Computed values

Task: estimate the AMSET (on HSE06's bands) result for Cu2HgSiTeS3 in Cm, No. 8.
Answer: μ_e in the photodiode 154.5 cm2/V·s and μ_h (photodiode) 28.1 cm2/V·s

Task: estimate the AMSET (on r2SCAN's bands) result for RhAsS in P2_13, No. 198.
Answer: μ_e in the photodiode 54.2 cm2/V·s and μ_h (photodiode) 385.5 cm2/V·s